Within r2SCAN, NaZnPO₄ in No. 5 is found to have a cell volume (28 atoms) of 345.8 Å³. Within r2SCAN, rubidium radium hydride (Rb₃RaH₅) in No. 164 is found to have a cell volume of 455.4 Å³ and a number of formula units Z of 2. Within r2SCAN, intermetallic YRhZn₂ in No. 63 is found to have a cell volume of 284.5 Å³ and a number of formula units Z of 4. Be₄SeS₃ in No. 215 was studied in r2SCAN+rVV10, where its cell volume (8 atoms) equals 119.8 Å³ and its volume per atom equals 14.98 Å³. Within revPBE, gallium indium antimonide (Ga₃InSb₄) in No. 215 is found to have a cell volume of 263.5 Å³, a number of formula units Z of 1 and a volume per atom of 32.94 Å³. tungsten molybdenum sulfide (W₃MoS₈) in No. 187 was studied in vdW-DF-cx, where its cell volume equals 211.8 Å³, its number of formula units Z equals 1 and its volume per atom equals 17.65 Å³. Within r2SCAN, CsAl₃(Se₂O₅)₃(SeO₃)₂ in No. 190 is found to have a cell volume of 988.0 Å³ and a number of formula units Z of 2. Within PBEsol, intermetallic CaLa₃In₄ in No. 107 is found to have a cell volume of 459.0 Å³, a number of atoms in the cell of 16 and a volume per atom of 28.69 Å³. LiMnO₄·3H₂O in No. 186 was studied in r2SCAN, where its cell volume (30 atoms) equals 272.7 Å³. Within SevenNet-0 (machine-learned potential), copper silver oxide (CuAg₃O₄) in No. 69 is found to have a cell volume of 454.8 Å³, a number of atoms in the cell of 32 and a volume per atom of 14.21 Å³. calcium gallium silicide (Ca₄GaSi₃) in No. 25 was studied in r2SCAN+rVV10, where its cell volume equals 193.1 Å³, its number of formula units Z equals 1 and its volume per atom equals 24.14 Å³. chromium niobium oxide (CrNbO₄) in No. 74 was studied in r2SCAN+U, where its cell volume equals 256.1 Å³, its number of atoms in the cell equals 24 and its volume per atom equals 10.67 Å³.